Calculated properties

With GGA-PBEsol, we obtain for Sr2AuO2Cl (space group R-3m) a cell volume V (hexagonal axes, Z = 3) of 389.0 Å³.

Calculations on TiO (space group P-62m) with r²SCAN yield a conventional cell volume of 61.95 Å³ and a number of formula units Z of 3.

With PET-OMAD-S (machine-learned potential), we obtain for VWSiC₃ (space group Cm) a unit cell volume (Z = 2) of 137.1 Å³ and a volume per atom of 11.43 Å³.

With GGA-PBE, we obtain for Sr3Co4Si4 (space group I-43m) a cell volume of 395.1 Å³, a number of formula units Z of 2 and a volume per atom of 17.96 Å³.

With r2SCAN+D3(BJ), we obtain for zinc-blende CuBr a unit cell volume of 178.6 Å³ and a number of formula units Z of 4.

Calculations on LaYBi (space group I4/mmm) with r²SCAN yield a cell volume (12 atoms) of 396.0 Å³.

Calculations on Zr₅Al₃N (space group P6₃/mcm) with r²SCAN yield a unit cell volume (Z = 2) of 330.7 Å³ and a volume per atom of 18.37 Å³.

Calculations on SrScGa (space group P4/nmm) with HSEsol yield a volume of the conventional unit cell (Z = 2) of 168.4 Å³.

Calculations on Al₃PAsSb (space group P3m1) with GGA-PBEsol yield a unit cell volume (Z = 1) of 144.3 Å³.

With MACE-MPA-0 (machine-learned potential), we obtain for LiIn (space group Pm-3m) a unit cell volume (Z = 1) of 39.08 Å³.

With PET-OMAD-S (machine-learned potential), we obtain for SrP (space group Fm-3m) a unit cell volume (8 atoms) of 230.9 Å³.

With r²SCAN, we obtain for Mg₈Pt₂Sn (space group C2/m) a volume of the unit cell (Z = 2) of 440.4 Å³ and a volume per atom of 20.02 Å³.